La4O4SeS2 (#38); DFT-r2SCAN; frequency of the most intense Raman mode 394 cm-1; area fraction of the most intense Raman line in per cent 84; scattering efficiency per unit path length and solid angle of the strongest Raman peak 17000 ×10⁻⁹ per cm per sr; Raman efficiency (total) 21000 ×10⁻⁹ per cm per sr; ⟨ε∞⟩ 5.62
Cd(OH)Cl (P63mc); r²SCAN+rVV10 and r²SCAN; frequency of the most intense Raman mode 3704 cm-1; area fraction of the most intense Raman line in per cent 39; scattering efficiency per unit path length and solid angle of the strongest Raman peak 130 ×10⁻⁹ per cm per sr; Raman efficiency (total) 340 ×10⁻⁹ per cm per sr; ⟨ε∞⟩ 3.40
ZnGaAlO4 (zinc gallium aluminum oxide) (#74); DFT-r2SCAN; frequency of the most intense Raman mode 632 cm-1; area fraction of the most intense Raman line in per cent 46; scattering efficiency per unit path length and solid angle of the strongest Raman peak 16 ×10⁻⁹ per cm per sr; Raman efficiency (total) 35 ×10⁻⁹ per cm per sr; ⟨ε∞⟩ 3.53